Computed values

| Formula | Symmetry | Method | Heat of formation [eV atom⁻¹] |
|---|---|---|---|
| Ca2MnI6 | P-31m | r2SCAN+rVV10 | -1.75 |